Formula  Space group  Functional  Result
AcSr3Sb2N  Immm  r²SCAN+rVV10 shifted to the HSE06 gap  refractive index for 589 nm light polarised parallel to the a-axis 3.37; index of refraction along b at a wavelength of 589 nm 3.55; RI at 589 nm (along c) 3.23
C11H6ClO3P  P-1  r²SCAN+rVV10 shifted to the HSE06 gap  refractive index at 589 nm nearly parallel to a* 1.69; real part of the refractive index at 589 nm with the electric field 5° off the b axis 2.13; n at 589 nm along the indicatrix axis 14° from the crystallographic c axis 2.22
Na9U3Si4O20F2  P2/m  r²SCAN+U shifted to the HSE06 gap  index of refraction along b at a wavelength of 589 nm 1.67; principal refractive index at 589 nm (32° from a) 1.71; n at 589 nm along the indicatrix axis 27° from the crystallographic c axis 1.75
AlAg2NaF8  C2/m  r²SCAN shifted to the HSE06 gap  principal refractive index at 589 nm (31° from a) 1.51; real part of the refractive index at 589 nm with the electric field 7° off the b axis 1.72; n at 589 nm along the indicatrix axis 37° from the crystallographic c axis 1.78
CoRb2S2  Ibam  r²SCAN+rVV10 shifted to the HSE06 gap  refractive index for 589 nm light polarised parallel to the a-axis 1.90; index of refraction along b at a wavelength of 589 nm 1.90; RI at 589 nm (along c) 2.08
TlLi2Br3  P-4m2  r²SCAN shifted to the HSE06 gap + spin-orbit coupling  no(589 nm) 2.02; RI at 589 nm (along c) 2.00
Tl2MgGeCl6  R-3  r²SCAN+rVV10 shifted to the HSE06 gap  no(589 nm) 2.13; RI at 589 nm (along c) 2.10
Co2AgCs3Cl8  P-3m1  r²SCAN+U+rVV10 shifted to the HSE06 gap  no(589 nm) 1.72; RI at 589 nm (along c) 1.76
AlH5  P2/m  r²SCAN+rVV10 shifted to the HSE06 gap  n at 589 nm along the indicatrix axis 6° from the crystallographic c axis 1.61; index of refraction along b at a wavelength of 589 nm 1.74; refractive index at 589 nm nearly parallel to a* 1.81
Bi2S3O12  C2/c  r²SCAN shifted to the HSE06 gap  n at 589 nm along the indicatrix axis 50° from the crystallographic c axis 1.69; index of refraction along b at a wavelength of 589 nm 1.71; principal refractive index at 589 nm (14° from a) 1.71
LaOI  P4/nmm  r²SCAN shifted to the HSE06 gap + spin-orbit coupling  no(589 nm) 2.19; RI at 589 nm (along c) 2.10
LaGeO3Cl  C2/m  r²SCAN shifted to the HSE06 gap  refractive index at 589 nm nearly parallel to a* 1.88; n at 589 nm along the indicatrix axis 4° from the crystallographic c axis 1.90; index of refraction along b at a wavelength of 589 nm 1.92
(H3O)SO3Cl  Pnma  r²SCAN+rVV10 shifted to the HSE06 gap  refractive index for 589 nm light polarised parallel to the a-axis 1.63; index of refraction along b at a wavelength of 589 nm 1.58; RI at 589 nm (along c) 1.63
IrGdCl6  C2  r²SCAN+rVV10 shifted to the HSE06 gap  refractive index at 589 nm normal to the ab plane 1.98; refractive index for 589 nm light polarised parallel to the a-axis 2.03; index of refraction along b at a wavelength of 589 nm 2.04
Rh2S3O12  R-3  r²SCAN shifted to the HSE06 gap  no(589 nm) 2.02; RI at 589 nm (along c) 2.00
CuNdOTe  P4/nmm  r²SCAN shifted to the HSE06 gap  no(589 nm) 3.05; RI at 589 nm (along c) 2.94